Simulation summary

Rb3Y3NpSe8 (R-3m) by DFT-HSE06 => computed band gap 2.35 eV
YMg5Ni2 (Immm) by DFT-r2SCAN => plasma frequency 5.04 eV, rms Fermi velocity 5.88 ×10⁵ m/s, resistivity times mean free path 12.1 ×10⁻¹⁶ Ω m², lowest plasma frequency 4.70 eV, highest plasma frequency 5.28 eV, resistivity times mean free path along best axis 10.4 ×10⁻¹⁶ Ω m²
tetragonal In₂MgSc (P4/mmm, #123) by DFT-r2SCAN => colour CIELAB (L*) 83, colour CIELAB (a*) -2, colour CIELAB (b*) 5, colour CIELAB (C*) 6
cubic PbLi₃ (Fm3̄m, #225) by PBEsol + SOC => resistivity at 300 K 22.0 μΩ cm
monoclinic NiTi₄Hf₂Sb (Pm, #6), +1.6% (100) biaxial strain by r2SCAN+SOC => density of states within about 0.2 eV of the Fermi level 0.956 states/eV per atom
trigonal MoRe₂Se₄Te₂ (P3m1, #156) by PET-OMat-S (machine-learned potential) (remark: doubtful: it includes the strain energy of another functional's geometry) => formation energy -0.16 eV/atom
tetragonal InAuMg₂La (I4mm, #107) by DFT-r2SCAN => states at the Fermi level per eV per atom of its element (La 5d) 1.51, states at the Fermi level per eV per atom of its element (La 4f) 0.14, states at the Fermi level per eV per atom of its element (Au 5d) 0.088, states at the Fermi level per eV per atom of its element (In 5s) 0.044, states at the Fermi level per eV per atom of its element (In 5p) 1.25
Ir2CrGa (P4/mmm) by DFT-r2SCAN => quadrupole coupling size (Ga) 13.2 MHz, highest NQR line (Ga) 6.62 MHz